Crystal	Space group	Case	lab value	Theory	Result
B2FeGeO6	P-1	temperature: 600 K	-	r2SCAN+U	frequency ω at which the normalized cumulative κ_L of 100 nm grains reaches 50% 126 cm⁻¹; frequency ω at which the normalized cumulative κ_L of 100 nm grains reaches 90% 338 cm⁻¹
RbNa2Au3As2	R-3m	-	-	r2SCAN+rVV10 shifted to the HSE06 gap	calculated blueshift of the absorption onset from the bandgap 0.05 eV; direct-transition absorption onset at α = 10 × 10⁴ cm⁻¹ 1.34 eV; direct contribution to the absorption coefficient at 589 nm 45 per μm; ideal PCE at 0.5 μm absorber thickness (direct transitions only) 18.8 %
C3Lu2Mo2	C2/m	-	-	SevenNet-l3i5 (machine-learned potential)	E_f -0.44 eV atom⁻¹
AlCaCu2Sr	Imm2	-	-	r2SCAN	crystal density 4.09 g/cm³; atomisation energy per atom 3.22 eV atom⁻¹; electronic DOS g(E_F) 0.489 per eV per atom
ordered Mg0.75Zn0.25Se	P-43m	temperature: 600 K	-	r2SCAN+rVV10	lattice thermal conductivity 6.8 W m⁻¹ K⁻¹; isotopically pure κ_ph 6.9 W m⁻¹ K⁻¹; lattice thermal conductivity at a grain size of 100 nm 4.1 W m⁻¹ K⁻¹; lattice component of thermal diffusivity 4.2 mm²/s; volumetric heat capacity at constant volume 1.62 MJ/(m³ K); anharmonic linewidth/frequency (heat-capacity-weighted, %) 2.2
Al4B2P3Sb3	P-4m2	-	-	N12-SX	calculated minimum direct band gap 0.510 eV
ordered ScSe0.8S0.2	I4/m	-	-	r2SCAN	Sc 3d partial density of states at the Fermi level per eV per Sc atom 0.65; Se 4p partial density of states at the Fermi level per eV per Se atom 0.051; S 3p partial density of states at the Fermi level per eV per S atom 0.033
Ga5N4P	Imm2	-	-	HISS+SOC	calculated VBM–CBM gap 1.27 eV
Bi2InMg	P4/mmm	-	-	r2SCAN+rVV10	average Bader charge of Mg 1.51 e; average Bader charge of In 0.21 e; average Bader charge of Bi -0.86 e
NaNiO6WY	P21	-	Néel temperature 21 K (double perovskite, incommensurate sinusoidal spin order)	r2SCAN+U	Néel temperature 12 K; T_ord (mean field) 18 K; paramagnetic Curie temperature θ_p -20 K; magnon energy bandwidth 5.3 meV; fastest spin-wave speed 3.6 km s⁻¹; slowest spin-wave velocity v_sw 2.4 km s⁻¹
AuGaN2V4	P-6m2	-	-	r2SCAN + spin-orbit coupling	orbital contribution to the Au magnetic moment with spins oriented along the c axis 0.022 μB; local orbital moment on Au for spin quantisation along the a axis 0.014 μB
Ta2FeB2	Immm	-	-	r2SCAN	net spin moment 0.41 μB per atom
GaSi2Y2	P4/mbm	-	-	r2SCAN	electric field gradient V_zz at Y 6.02 ×10²¹ V/m²; Y quadrupolar asymmetry parameter η_Q 0.55; electric field gradient V_zz at Ga -4.95 ×10²¹ V/m²; Ga quadrupolar asymmetry parameter η_Q 0.00; Ga quadrupolar coupling magnitude 20.5 MHz; highest-frequency Ga NQR line 10.2 MHz
Na2ZnO2	P21/c	-	-	r2SCAN	max. phonon frequency 607 cm⁻¹; ⟨ω_ph⟩ 264 cm⁻¹; Debye temperature θ_D from the average phonon frequency 506 K; largest phonon band gap 0 cm⁻¹; zero-point energy correction 49.0 meV atom⁻¹; specific heat at constant volume at 298 K 0.746 J g⁻¹ K⁻¹
filled skutterudite As12PrRu4	-	-	-	r2SCAN	DOS at the Fermi level 0.39 per eV per atom
BaCr2O7	C2/c	-	-	r2SCAN	energy separation between the two highest valence bands 0.00 eV